First-principles data

## tetragonal Zr2Pd9Sn in P4/mmm
DFT-r2SCAN results
field gradient Vzz (Zr): 0.24 ×10²¹ V/m²
field gradient's asymmetry (Zr): 0.00
quadrupole coupling size (Zr): 1.01 MHz
highest NQR line (Zr): 0.303 MHz
field gradient Vzz (Sn): 1.40 ×10²¹ V/m²
field gradient's asymmetry (Sn): 0.00

## monoclinic C12H17ClFNO in P2_1
r²SCAN+rVV10 results
field gradient Vzz (O): -16.6 ×10²¹ V/m²
field gradient's asymmetry (O): 0.94
quadrupole coupling size (O): 10.2 MHz
highest NQR line (O): 2.74 MHz
field gradient Vzz (N): 1.95 ×10²¹ V/m²
field gradient's asymmetry (N): 0.93